Computed values

Compound & Space group & Method & Result \\
\hline
F6Mg2NaTl & P4/mmm, #123 & DFT-HSE06 & calculated least direct gap 5.65 eV; calculated band gap with spin-orbit coupling 5.36 eV; calculated least direct gap with spin-orbit coupling 5.36 eV \\
CaO4Sc2 & Pmmn, #59 & DFT-HSE06 & calculated least direct gap 5.34 eV \\
YSc3C2Se2 & P3m1 & DFT-HSE06 & calculated least direct gap 1.23 eV; calculated band gap with spin-orbit coupling 0.08 eV; calculated least direct gap with spin-orbit coupling 1.23 eV \\
K10SSe4 & I4/m, #87 & DFT-HSE06 & calculated least direct gap 3.12 eV; calculated band gap with spin-orbit coupling 3.02 eV \\